Calculated properties

Mg3Ba/amorphous HfSiO4 stack by r2SCAN (remark: a learned potential made the glass; this method failed a lab check: effective work function on HfO₂) → effective work function 3.53 eV
Tl3Rh on amorphous SiO2 by r2SCAN (remark: a learned potential made the glass) → effective work function 3.925 eV, work function of the parted electrode 3.608 eV, unrelaxed work of separation 0.165 J/m²